Simulation summary

When Al5NbTi6 [No. 10] (at 16 GPa) is calculated with LAK, the N(E) within ~0.4 eV of E_F is 0.661 states/eV per atom.
When DySe2 [P4/nmm] is calculated with r2SCAN meta-GGA, the unscreened free-carrier plasma energy ħω_p is 5.44 eV, the minimum Drude plasma frequency over polarization directions is 0.25 eV, the lowest volume plasmon energy E_p is 18.14 eV, the solar absorptivity of the opaque material is 48 % and the width of the energy range where the principal components of Re ε differ in sign is 1.74 eV.
We ran r²SCAN+rVV10 on As2HgSn [No. 122] and found that its N(E_F) including spin-orbit coupling is 0.005 per eV per atom.
We ran GLLB-SC on HgPb2S5Sn2 [No. 8] and found that its computed energy band gap is 1.2 eV.
When BaCa3Zn2N2As2 [Pm] is calculated with DFT (PBEsol), the photon energy at which the absorption coefficient reaches 10 μm⁻¹ is 1.832 eV, the reflectance at 589 nm is 38.39 %, the real part of the complex refractive index at 589 nm is 3.945, the Im(ñ) at 589 nm is 1.078, the real part of the complex refractive index at 193 nm is 1.425 and the Im(ñ) at 193 nm is 1.809.
We ran r²SCAN+rVV10 with HSE06 band edges on the V_Te defect in SSb2Te2 [No. 166] (remark: further charges may be stable) and found that its (2+/0) defect level above the top of the valence band is 0.29 eV and its (2+/0) defect level below the bottom of the conduction band is 0.17 eV.
We ran r2SCAN meta-GGA on Hg2Mg2S5Zn [No. 160] (-2.25% biaxial strain in the (11-20) plane, other dimensions held) and found that its ΔE vs. the undeformed cell is 10.80 meV per atom and its direction-averaged in-plane stress σ_ip (positive for tension) is -3.442 GPa.
We ran r²SCAN with HSE06 band edges on the crystalline NbTiN2–a-Al2O3 interface (remark: a learned potential made the glass; doubtful) and found that its hole injection barrier is 4.889 eV.
We ran r2SCAN meta-GGA on Ta3AsO10 [P1] and found that its calculated density is 8.24 g/cc, its formation energy with respect to competing phases is 88 meV per atom and its atomization energy per atom is 6.52 eV per atom.
We ran r2SCAN meta-GGA on Al2AuIS3 [No. 8] and found that its cell volume per atom is 24 Å³ per atom.
We ran DFT (PBEsol) on Ti3Co2Cu [P4/mmm] (+1.5% biaxial strain in the (001) plane) and found that its N(E) within ~0.2 eV of E_F is 1.118 states/eV per atom, its near-E_F spin polarization is -0.26 %, its largest on-site spin moment is 0.241 μB, its ΔE vs. the undeformed cell is 2.853 meV per atom and its direction-averaged in-plane stress σ_ip (positive for tension) is 2.383 GPa.
When Ga2Pd9Sb [No. 123] is calculated with r2SCAN meta-GGA, the ⟨ε_2^inter⟩ (800–2500 nm) is 42.
We ran r2SCAN meta-GGA on the (015) surface of Ni7Sn8 [P2/m] (no spin) and found that its electron work function is 4.5 eV.
We ran SCAN on a 2D slab of SeSnTe (+1% biaxial strain in its plane) (remark: doubtful) and found that its electron work function is 5.6 eV.
We ran phonons alone in r²SCAN, at 300 K on RhSn [No. 189] and found that its electron λ_mfp (300 K, r2SCAN) is 26.0 nm.
When Hf2O9Sr3V [No. 12] is calculated with r²SCAN+U, the cell volume per atom is 13 Å³ per atom.
When Ga3Mg3Pd2Rh [No. 189] is calculated with r2SCAN meta-GGA, the unscreened free-carrier plasma energy ħω_p is 5.16 eV, the minimum Drude plasma frequency over polarization directions is 4.69 eV, the lowest volume plasmon energy E_p is 14.65 eV, the −ε_1/ε_2 at 633 nm is 0.72, the solar absorptivity of the opaque material is 32 % and the daylight transmission at 10 nm thickness is 31 %.
When BrCl4Np [No. 2] is calculated with r²SCAN+rVV10, the distance between the nearest neptunium and chlorine atoms is 2.45 angstrom and the distance between the nearest neptunium and bromine atoms is 2.62 angstrom.
We ran r2SCAN meta-GGA on AgF6LiSi [No. 163] and found that its Li-site V_zz is 0.021 ×10²¹ V/m², its asymmetry parameter of the electric field gradient at Li is 0.00, its absolute value of the nuclear quadrupole coupling constant of lithium is 0.020 MHz, its Li NQR frequency ν_NQR (highest line) is 0.010 MHz, its Ag-site V_zz is -3.19 ×10²¹ V/m² and its asymmetry parameter of the electric field gradient at Ag is 0.00.
We ran r2SCAN meta-GGA on K2U2O7 (potassium diuranate) [No. 74] and found that its average Bader volume of K is 20.2 Å³, its average Bader volume of U is 14.5 Å³ and its average Bader volume of O is 16.6 Å³.
We ran r2SCAN meta-GGA on Al3Ga5As7Sb [Pm] and found that its cell volume per atom is 24 Å³ per atom.
When CaNa2O12P4 [No. 125] is calculated with r2SCAN meta-GGA, the energy separation between the two highest valence bands is 0.11 eV.
We ran r²SCAN+rVV10 on CdSnP2(110) deposited on MgGeAs2(110) (remark: not checked against measurements) and found that its band offset VBM(CdSnP2) − VBM(MgGeAs2) is 0.02 eV and its band offset CBM(CdSnP2) − CBM(MgGeAs2) is -0.36 eV.
We ran r2SCAN meta-GGA on Sn-119 Mossbauer data on GeSn5Y8 [No. 82] and found that its mean isomer shift δ with respect to CaSnO3 or SnO2 is 1.83 mm/s.
When NaO3RbTi [No. 15] (at 300 K) is calculated with r2SCAN meta-GGA, the κ-weighted median phonon group velocity for transport along the most conductive direction is 3.0 km s⁻¹ and the median relaxation time of heat-carrying phonons along the highest-κ direction is 1.8 ps.
We ran r²SCAN+rVV10 on the Ca2SiO4(100)/Cu2MgSiSe4(110) interface and found that its interfacial work of separation is 0.97 J m-2, its minimum interfacial distance is 2.11 angstrom and its interfacial dipole is -2.87 eV.
We ran r2SCAN meta-GGA on CInNTi3 [No. 164] and found that its average Bader volume of Ti is 9.4 Å³, its average Bader volume of In is 25.1 Å³, its average Bader volume of C is 13.1 Å³ and its average Bader volume of N is 11.8 Å³.
We ran r2SCAN meta-GGA on CrNaO4Tl [No. 11] and found that its electron density-of-states effective mass is 6.5 m_0, its effective conduction band density of states (300 K) is 4.2e+20 cm⁻³, its energy of the next conduction band above the lowest one is 0.00 eV, its hole effective mass m_p* is 1.6 m_0, its hole DOS effective mass is 2.7 m_0 and its effective density of states in the valence band at room temperature is 1.1e+20 cm⁻³.
We ran r²SCAN with HSE06 band edges on F on O's site in Ba2Y(CO3)2F3 [Pbcn] (site 8d at 0.09 0.48 0.89, in the growth that favours it most) (remark: further charges may be stable) and found that its defect formation energy with E_F halfway between the VBM and CBM is 2.30 eV.
When AlCa4Si3 [No. 25] is calculated with r2SCAN meta-GGA, the interband ε_2 at 0.5 eV is 5.0, the interband ε_2 at 0.75 eV is 5.3, the interband ε_2 at 1 eV is 9.1, the interband ε_2 at 1.25 eV is 11, the interband ε_2 at 1.5 eV is 12 and the interband ε_2 at 2 eV is 11.
When SrRu2SiP [I4mm] is calculated with BEEF-vdW (remark: doubtful: it includes the strain energy of another functional's geometry), the formation energy per atom is -0.8 eV per atom.
When Ni2AuCd [P4/mmm] is calculated with DFT (PBEsol) (remark: without LO-TO splitting), the top zone-centre optical mode is 231 cm⁻¹.